r2SCAN with HSE06 band edges predicts that a C_P center in Li3P7 (trilithium heptaphosphide) [P2_12_12_1] (at (0.03, 0.93, 0.23), Wyckoff 4a) has a no. of unpaired e⁻ (charge +1) of 0.00, a no. of unpaired e⁻ (charge 0) of 1 and a no. of unpaired e⁻ (charge -1) of 0.00. r2SCAN with HSE06 band edges predicts that B on Si's site in orthorhombic Sr2Si [Pnma] has a no. of unpaired e⁻ (charge +2) of 1, a no. of unpaired e⁻ (charge 0) of 1 and a no. of unpaired e⁻ (charge -1) of 0.00. r2SCAN with HSE06 band edges gives Te vacancy in CoGeTe [Pbca] a no. of unpaired e⁻ (charge +1) of 1 and a no. of unpaired e⁻ (charge 0) of 2. r2SCAN with HSE06 band edges gives a Mg_Ti center in MgTi2O2(PO4)2 [P2_1/c] a no. of unpaired e⁻ (charge +1) of 1, a no. of unpaired e⁻ (charge 0) of 0.00, a no. of unpaired e⁻ (charge -1) of 1 and a no. of unpaired e⁻ (charge -2) of 0.00. r2SCAN with HSE06 band edges gives an Al_Ti center in BaTi4O9 (barium tetratitanate) [Pmmn] (atomic position 4e: 0.25, 0.54, 0.69) (remark: further charges may be stable) a no. of unpaired e⁻ (charge +2) of 1 and a no. of unpaired e⁻ (charge -1) of 0.00. r2SCAN+rVV10 with HSE06 band edges gives Sc on Mg's site in wurtzite MgTe [P63mc] a no. of unpaired e⁻ (charge +1) of 0.00 and a no. of unpaired e⁻ (charge 0) of 1. r2SCAN with HSE06 band edges predicts that interstitial Ge in Sr7GeN6 [Pbcn] has a no. of unpaired e⁻ (charge +4) of 0.00, a no. of unpaired e⁻ (charge +2) of 0.00, a no. of unpaired e⁻ (charge +1) of 1, a no. of unpaired e⁻ (charge 0) of 0.00, a no. of unpaired e⁻ (charge -1) of 1 and a no. of unpaired e⁻ (charge -2) of 0.00. r2SCAN with HSE06 band edges gives a Nb_Ti center in PbTiO3 (PTO) [C2/c] (atomic position 4e: 0, 0.7, 0.25) a no. of unpaired e⁻ (charge +1) of 0.00, a no. of unpaired e⁻ (charge 0) of 1 and a no. of unpaired e⁻ (charge -1) of 0.00. r2SCAN with HSE06 band edges gives a Cu_Ti center in Rb2Cu2TiS4 [P4_2/mcm] a no. of unpaired e⁻ (charge +1) of 0.00, a no. of unpaired e⁻ (charge 0) of 3, a no. of unpaired e⁻ (charge -1) of 2 and a no. of unpaired e⁻ (charge -2) of 1. r2SCAN+rVV10 with HSE06 band edges gives O on As's site in MgBeSn2As4 [I-4] a no. of unpaired e⁻ (charge +1) of 0.00, a no. of unpaired e⁻ (charge 0) of 1 and a no. of unpaired e⁻ (charge -1) of 0.00. r2SCAN+rVV10 with HSE06 band edges predicts that a Mo_Zr center in ZrMo2O8 (zirconium molybdate) [C2/m] has a no. of unpaired e⁻ (charge +2) of 0.00, a no. of unpaired e⁻ (charge +1) of 1, a no. of unpaired e⁻ (charge 0) of 2 and a no. of unpaired e⁻ (charge -1) of 3. r2SCAN with HSE06 band edges predicts that F on O's site in Tb3WO6(BO3) [P63] (site 6c at 0.2 0.73 0.67) (remark: further charges may be stable) has a no. of unpaired e⁻ (charge +1) of 0.00 and a no. of unpaired e⁻ (charge 0) of 1. r2SCAN with HSE06 band edges predicts that a F_O center in Pb3O4 (lead(II,IV) oxide) [P4_2/mbc] (Wyckoff site 8h, x = 0.09, y = 0.63, z = 0) has a no. of unpaired e⁻ (charge +1) of 0.00, a no. of unpaired e⁻ (charge 0) of 1 and a no. of unpaired e⁻ (charge -1) of 0.00. r2SCAN with HSE06 band edges predicts that a Sb_Sn center in Ag2MgSnS4 [P-42m] has a no. of unpaired e⁻ (charge +1) of 0.00, a no. of unpaired e⁻ (charge 0) of 1 and a no. of unpaired e⁻ (charge -1) of 0.00. r2SCAN+rVV10 with HSE06 band edges gives a Sn_In center in Ba2BiInSe5 [Cmc2_1] a no. of unpaired e⁻ (charge +1) of 0.00, a no. of unpaired e⁻ (charge 0) of 1 and a no. of unpaired e⁻ (charge -1) of 0.00. r2SCAN with HSE06 band edges predicts that a V_O center in Ba2CaWO6 (barium calcium tungstate) [I4/m] (atomic position 4e: 0, 0, 0.27) (remark: further charges may be stable) has a no. of unpaired e⁻ (charge +2) of 0.00, a no. of unpaired e⁻ (charge +1) of 1 and a no. of unpaired e⁻ (charge 0) of 0.00.